Computed values

PtAgO₂ (space group No. 10) by r2SCAN => unit cell volume (Z = 2) 107.8 Å³
ordered Ge₀.₅Si₂Sn₀.₅C₂ (space group No. 156) by GFN1-xTB (tight binding) => unit cell volume 134.0 Å³, number of atoms in the cell 10
Ta₂TiS₄ (space group No. 12) by r2SCAN => unit cell volume 244.7 Å³, number of formula units Z 2
MgBeZnTe3 (space group P3m1) by HSE06 => unit cell volume 169.2 Å³, number of atoms in the cell 6, volume per atom 28.20 Å³
MnPt15Zn4 (space group P4/mmm) by r2SCAN => unit cell volume (Z = 1) 296.0 Å³
ordered PbCd₀.₅Hg₁.₅SeTe₂ (space group No. 8) by PBEsol => unit cell volume 778.2 Å³, number of atoms in the cell 24
Al₂ScN₃ (space group No. 156) by PET-OMAD-S (machine-learned potential) => unit cell volume (6 atoms) 70.12 Å³
Ti₆Sc₂N₇ (space group No. 225) by PBEsol => unit cell volume 621.6 Å³, number of formula units Z 4, volume per atom 10.36 Å³
Y₃CsS₄ (space group No. 166) by r2SCAN+rVV10 => unit cell volume (hexagonal axes, Z = 3) 588.0 Å³
NbTaO₅ (space group No. 11) by PET-OMAD-S (machine-learned potential) => unit cell volume 193.7 Å³, number of formula units Z 2
ordered ZnS₀.₈Se₀.₂ (space group No. 8) by Stillinger-Weber (force field) => unit cell volume (20 atoms) 410.4 Å³
NbLaSr₂O₆ (space group No. 123) by MACE-MPA-0 (machine-learned potential) => unit cell volume (10 atoms) 165.3 Å³